Simulation summary

Calculations on W₄SeS₇ (space group No. 8) with GFN1-xTB (tight binding) yield a hole effective mass m_h* harmonically averaged over directions of 1.094 mₑ. Calculations on Ti₃Zn₂Sn (space group No. 65) with DFT (r2SCAN) yield a worst-axis resistivity scaling figure of merit ρ_0 × λ of 44.6 ×10⁻¹⁶ Ω m².